Calculated properties

| compound | symmetry | method | result |
|---|---|---|---|
| ZnCuLaSb₂ | #156 | DFT-r2SCAN | cell volume (Z = 1) 127.5 Å³ |
| Ba₂CaLa₃Ge₃Sn₃ | #5 | r²SCAN+D3(BJ) | volume of the conventional unit cell 739.8 Å³; number of formula units Z 2; volume per atom 30.83 Å³ |
| CaSrBa₆ | #38 | DFT-r2SCAN | conventional cell volume 994.6 Å³; number of formula units Z 2 |
| AgMo₄ | #87 | EAM (force field) | conventional cell volume (10 atoms) 161.7 Å³; volume per atom 16.17 Å³ |
| MoTi | #221 | DFT-PBEsol | unit cell volume (2 atoms) 30.52 Å³ |
| Li₃Ni₂Au₄ | #12 | DFT-HSE06 | unit cell volume (Z = 2) 260.0 Å³ |
| ordered In₀.₂₅Al₀.₇₅As | #38 | CHGNet 0.3.0 (machine-learned potential) | unit cell volume (16 atoms) 399.1 Å³; volume per atom 24.94 Å³ |
| Nb₂CSe₂ | #164 | r²SCAN+D3(BJ) | unit cell volume (Z = 1) 86.05 Å³ |
| Ti₃ScO₆ | #206 | DFT-r2SCAN | conventional cell volume (Z = 8) 882.4 Å³ |
| ordered Sr₀.₅Ca₀.₅ScNO | #6 | DFT-PBEsol | unit cell volume 130.6 Å³; number of atoms in the cell 8 |
| FrPdO2 | Cmcm | DFT-HSE06 | unit-cell volume 409.0 Å³; number of formula units Z 4 |
| LiMgTiNbO6 | R3 | r²SCANh | unit cell volume (hexagonal axes) 315.6 Å³; number of atoms in the cell 30 |
| orthorhombic tridymite (silicon(IV) oxide) | #20 | PET-OMat-S (machine-learned potential) | cell volume V 374.9 Å³; number of atoms in the cell 24 |
| pseudo-hollandite Cr₅TlSe₈ | - | vdW-DF2 | unit cell volume 670.9 Å³; number of formula units Z 2 |
| CuRh₃ | #166 | MACE-MPA-0 (machine-learned potential) | unit cell volume (hexagonal axes, Z = 3) 165.2 Å³; volume per atom 13.77 Å³ |
| Fe₆VGe | #166 | DFT-r2SCAN | unit cell volume (hexagonal axes) 289.7 Å³; number of atoms in the cell 24 |
| ordered Hf₀.₅Zr₀.₅S₂ | #10 | SevenNet-l3i5+D3(BJ) (machine-learned potential) | unit cell volume (6 atoms) 131.1 Å³ |
| HfZrAl3C4 | P-6m2 | DFT-PBEsol | cell volume V (Z = 2) 211.2 Å³; volume per atom 11.73 Å³ |
| PdCoSi₄ | #123 | PET-OMat-S (machine-learned potential) | cell volume V 86.07 Å³; number of formula units Z 1; volume per atom 14.34 Å³ |
| Pb4SnS4Te | R3m | PET-OMat-S (machine-learned potential) | cell volume (hexagonal axes, 30 atoms) 846.3 Å³ |
| thorium monosulphide (ThS) | #225 | DFT-r2SCAN | volume of the conventional unit cell 187.6 Å³; number of formula units Z 4 |
| AgBaBr₆ | #166 | DFT-PBEsol | unit cell volume (hexagonal axes) 726.7 Å³; number of atoms in the cell 24; volume per atom 30.28 Å³ |
| Co₃Pd₂ | #139 | DFT-PBE | conventional cell volume 127.7 Å³; number of atoms in the cell 10 |
| Au₂BaO₄ | #88 | SevenNet-l3i5 (machine-learned potential) | unit-cell volume 451.2 Å³; number of formula units Z 4; volume per atom 16.12 Å³ |